DFT results

VMn2Fe (F-43m) by r2SCAN meta-GGA => unscreened free-electron (Drude) plasma energy 5.11 eV, lowest plasmon excitation energy 8.82 eV, solar absorptance αs (opaque) 45 %, visible light transmittance of a 10 nm film 23 %, average interband ε₂ between 800 and 2500 nm 16
monoclinic Ag₂IrO₅ (C2/c) by r2SCAN meta-GGA => unscreened free-electron (Drude) plasma energy 2.56 eV, minimum Drude plasma frequency over polarization directions 1.02 eV, plasmonic quality factor −ε1/ε2 at 633 nm 0.68, solar absorptance αs (opaque) 42 %, visible light transmittance of a 10 nm film 51 %, spectral width of the indefinite-permittivity range 0.00 eV
hexagonal Nb₄ZnSnC₂ (P-6m2) by r2SCAN meta-GGA => unscreened free-electron (Drude) plasma energy 3.91 eV, minimum Drude plasma frequency over polarization directions 3.19 eV, lowest plasmon excitation energy 18.21 eV, solar absorptance αs (opaque) 43 %, visible light transmittance of a 10 nm film 27 %, spectral width of the indefinite-permittivity range 0.00 eV
rhombohedral Sc₄RhAu₂Zn (R-3m) by r2SCAN meta-GGA => unscreened free-electron (Drude) plasma energy 4.57 eV, minimum Drude plasma frequency over polarization directions 4.01 eV, lowest plasmon excitation energy 12.30 eV, plasmonic quality factor −ε1/ε2 at 633 nm 0.31, solar absorptance αs (opaque) 41 %, visible light transmittance of a 10 nm film 46 %
orthorhombic Mg₂Cu₄Al₃ (Cmce) by r2SCAN meta-GGA => unscreened free-electron (Drude) plasma energy 5.76 eV, minimum Drude plasma frequency over polarization directions 5.02 eV, lowest plasmon excitation energy 14.11 eV, plasmonic quality factor −ε1/ε2 at 633 nm 0.84, solar absorptance αs (opaque) 26 %, visible light transmittance of a 10 nm film 26 %
orthorhombic Ba₂MgIr₄Si₄ (Cmcm) by r2SCAN meta-GGA => unscreened free-electron (Drude) plasma energy 2.22 eV, minimum Drude plasma frequency over polarization directions 1.01 eV, lowest plasmon excitation energy 14.33 eV, solar absorptance αs (opaque) 54 %, visible light transmittance of a 10 nm film 33 %, spectral width of the indefinite-permittivity range 0.00 eV
tetragonal La₂PdGa₃Ge₄ (P-4m2) by r2SCAN meta-GGA => unscreened free-electron (Drude) plasma energy 4.82 eV, minimum Drude plasma frequency over polarization directions 1.73 eV, lowest plasmon excitation energy 14.06 eV, plasmonic quality factor −ε1/ε2 at 633 nm 0.10, solar absorptance αs (opaque) 36 %, visible light transmittance of a 10 nm film 18 %
cubic Sc₄Rh₇Sb₆ (Im-3m) by r2SCAN meta-GGA => unscreened free-electron (Drude) plasma energy 2.43 eV, lowest plasmon excitation energy 18.64 eV, solar absorptance αs (opaque) 48 %, visible light transmittance of a 10 nm film 24 %, average interband ε₂ between 800 and 2500 nm 27
monoclinic TaPt₈Zn₂ (C2/m) by r2SCAN meta-GGA => unscreened free-electron (Drude) plasma energy 3.11 eV, minimum Drude plasma frequency over polarization directions 2.84 eV, solar absorptance αs (opaque) 38 %, visible light transmittance of a 10 nm film 16 %, spectral width of the indefinite-permittivity range 0.00 eV, average interband ε₂ between 800 and 2500 nm 51
orthorhombic Sr₂Ni₅Ge₄ (Fmmm) by r2SCAN meta-GGA => unscreened free-electron (Drude) plasma energy 3.72 eV, minimum Drude plasma frequency over polarization directions 3.11 eV, lowest plasmon excitation energy 14.59 eV, plasmonic quality factor −ε1/ε2 at 633 nm 0.01, solar absorptance αs (opaque) 46 %, visible light transmittance of a 10 nm film 35 %
cubic V₆NiSi (Pm-3) by r2SCAN meta-GGA => unscreened free-electron (Drude) plasma energy 3.19 eV, lowest plasmon excitation energy 19.44 eV, plasmonic quality factor −ε1/ε2 at 633 nm 0.33, solar absorptance αs (opaque) 33 %, visible light transmittance of a 10 nm film 15 %, average interband ε₂ between 800 and 2500 nm 65
cubic Re₃As₇ (Im-3m) by r2SCAN meta-GGA => unscreened free-electron (Drude) plasma energy 1.75 eV, lowest plasmon excitation energy 22.03 eV, solar absorptance αs (opaque) 53 %, visible light transmittance of a 10 nm film 17 %, average interband ε₂ between 800 and 2500 nm 7.9
trigonal KThPt₂Sb₂ (P-3m1) by r²SCAN+rVV10 => unscreened free-electron (Drude) plasma energy 3.21 eV, minimum Drude plasma frequency over polarization directions 0.46 eV, lowest plasmon excitation energy 12.57 eV, plasmonic quality factor −ε1/ε2 at 633 nm 0.16, solar absorptance αs (opaque) 56 %, visible light transmittance of a 10 nm film 53 %
UFeGeN (P4/nmm) by r2SCAN meta-GGA => unscreened free-electron (Drude) plasma energy 2.80 eV, minimum Drude plasma frequency over polarization directions 2.25 eV, lowest plasmon excitation energy 17.20 eV, solar absorptance αs (opaque) 50 %, visible light transmittance of a 10 nm film 29 %, spectral width of the indefinite-permittivity range 0.00 eV
tetragonal W₄MoCr (P4/mmm) by r2SCAN meta-GGA => unscreened free-electron (Drude) plasma energy 6.65 eV, minimum Drude plasma frequency over polarization directions 6.57 eV, lowest plasmon excitation energy 15.92 eV, solar absorptance αs (opaque) 37 %, visible light transmittance of a 10 nm film 16 %, spectral width of the indefinite-permittivity range 0.00 eV
orthorhombic Hf₅Al (Cmmm) by r2SCAN meta-GGA => unscreened free-electron (Drude) plasma energy 3.24 eV, minimum Drude plasma frequency over polarization directions 3.11 eV, lowest plasmon excitation energy 17.13 eV, plasmonic quality factor −ε1/ε2 at 633 nm 0.29, solar absorptance αs (opaque) 39 %, visible light transmittance of a 10 nm film 25 %
orthorhombic CaCuSn₃ (Cmmm) by r2SCAN meta-GGA => unscreened free-electron (Drude) plasma energy 4.44 eV, minimum Drude plasma frequency over polarization directions 2.38 eV, lowest plasmon excitation energy 12.69 eV, plasmonic quality factor −ε1/ε2 at 633 nm 0.07, solar absorptance αs (opaque) 36 %, visible light transmittance of a 10 nm film 20 %
cubic MgBe₁₃ (Fm-3c) by r2SCAN meta-GGA => unscreened free-electron (Drude) plasma energy 3.64 eV, lowest plasmon excitation energy 18.01 eV, solar absorptance αs (opaque) 44 %, visible light transmittance of a 10 nm film 12 %, average interband ε₂ between 800 and 2500 nm 17
tetragonal Sr₂Rh₄AgSn₃ (P-4m2) by r2SCAN meta-GGA => unscreened free-electron (Drude) plasma energy 3.23 eV, minimum Drude plasma frequency over polarization directions 2.62 eV, lowest plasmon excitation energy 12.13 eV, plasmonic quality factor −ε1/ε2 at 633 nm 0.21, solar absorptance αs (opaque) 41 %, visible light transmittance of a 10 nm film 31 %
tetragonal MgCoRh₂C (P4/mmm) by r2SCAN meta-GGA => unscreened free-electron (Drude) plasma energy 2.40 eV, lowest plasmon excitation energy 16.23 eV, plasmonic quality factor −ε1/ε2 at 633 nm 0.22, solar absorptance αs (opaque) 43 %, visible light transmittance of a 10 nm film 22 %, average interband ε₂ between 800 and 2500 nm 34
tetragonal Hf₄TaRu₅ (P4/mmm) by r2SCAN meta-GGA => unscreened free-electron (Drude) plasma energy 3.90 eV, minimum Drude plasma frequency over polarization directions 3.11 eV, lowest plasmon excitation energy 15.68 eV, solar absorptance αs (opaque) 47 %, visible light transmittance of a 10 nm film 21 %, spectral width of the indefinite-permittivity range 0.00 eV
tetragonal BaMnCuAs₂ (I-4m2) by r2SCAN meta-GGA => unscreened free-electron (Drude) plasma energy 3.06 eV, minimum Drude plasma frequency over polarization directions 2.52 eV, lowest plasmon excitation energy 12.93 eV, solar absorptance αs (opaque) 64 %, visible light transmittance of a 10 nm film 46 %, spectral width of the indefinite-permittivity range 0.00 eV
Y3Au2In4 (C2/m) by r2SCAN meta-GGA => unscreened free-electron (Drude) plasma energy 3.01 eV, minimum Drude plasma frequency over polarization directions 2.60 eV, lowest plasmon excitation energy 12.15 eV, solar absorptance αs (opaque) 45 %, visible light transmittance of a 10 nm film 25 %, spectral width of the indefinite-permittivity range 0.00 eV
tetragonal Ba₂Pt₄SnBi₃ (P-4m2) by r²SCAN+rVV10 => unscreened free-electron (Drude) plasma energy 3.96 eV, minimum Drude plasma frequency over polarization directions 2.27 eV, lowest plasmon excitation energy 11.33 eV, plasmonic quality factor −ε1/ε2 at 633 nm 0.29, solar absorptance αs (opaque) 44 %, visible light transmittance of a 10 nm film 36 %
orthorhombic Ag₅ZnGa₂ (Immm) by r2SCAN meta-GGA => unscreened free-electron (Drude) plasma energy 6.95 eV, minimum Drude plasma frequency over polarization directions 5.90 eV, lowest plasmon excitation energy 9.46 eV, plasmonic quality factor −ε1/ε2 at 633 nm 1.1, solar absorptance αs (opaque) 20 %, visible light transmittance of a 10 nm film 22 %
SrTiAsF (P4/nmm) by r2SCAN meta-GGA => unscreened free-electron (Drude) plasma energy 1.94 eV, minimum Drude plasma frequency over polarization directions 0.14 eV, lowest plasmon excitation energy 9.51 eV, onset of interband transitions 0.34 eV, solar absorptance αs (opaque) 72 %, visible light transmittance of a 10 nm film 47 %
Sr2Rh3Ir2B4 (Fmmm) by r2SCAN meta-GGA => unscreened free-electron (Drude) plasma energy 3.32 eV, minimum Drude plasma frequency over polarization directions 3.15 eV, lowest plasmon excitation energy 14.61 eV, solar absorptance αs (opaque) 51 %, visible light transmittance of a 10 nm film 26 %, spectral width of the indefinite-permittivity range 0.00 eV
tetragonal Sc₂MgSiC (P4/mmm) by r2SCAN meta-GGA => unscreened free-electron (Drude) plasma energy 2.00 eV, minimum Drude plasma frequency over polarization directions 1.87 eV, lowest plasmon excitation energy 12.69 eV, solar absorptance αs (opaque) 53 %, visible light transmittance of a 10 nm film 23 %, spectral width of the indefinite-permittivity range 0.00 eV
orthorhombic Ca₂AgZn (Amm2) by r2SCAN meta-GGA => unscreened free-electron (Drude) plasma energy 4.76 eV, minimum Drude plasma frequency over polarization directions 3.96 eV, lowest plasmon excitation energy 4.03 eV, transparency bandwidth above the plasmon resonance 0.00 eV, plasmonic quality factor −ε1/ε2 at 633 nm 1.2, solar absorptance αs (opaque) 25 %
tetragonal La₄AgZn₃ (P4/mmm) by r2SCAN meta-GGA => unscreened free-electron (Drude) plasma energy 3.62 eV, minimum Drude plasma frequency over polarization directions 2.50 eV, lowest plasmon excitation energy 11.58 eV, plasmonic quality factor −ε1/ε2 at 633 nm 0.28, solar absorptance αs (opaque) 37 %, visible light transmittance of a 10 nm film 24 %
tetragonal Y₂MgRu₅B₂ (P4/mbm) by r2SCAN meta-GGA => unscreened free-electron (Drude) plasma energy 4.01 eV, minimum Drude plasma frequency over polarization directions 2.54 eV, lowest plasmon excitation energy 13.26 eV, plasmonic quality factor −ε1/ε2 at 633 nm 0.52, solar absorptance αs (opaque) 38 %, visible light transmittance of a 10 nm film 38 %
hexagonal Zr₁₀Ga₃Sb₃ (P-62m) by r2SCAN meta-GGA => unscreened free-electron (Drude) plasma energy 2.46 eV, minimum Drude plasma frequency over polarization directions 2.14 eV, lowest plasmon excitation energy 16.85 eV, solar absorptance αs (opaque) 47 %, visible light transmittance of a 10 nm film 22 %, spectral width of the indefinite-permittivity range 0.00 eV